DFT results

At the PET-OMAD-S (machine-learned potential) level, MgCd2HgSSe3 (Pm) shows a heat of formation of -0.64 eV atom⁻¹.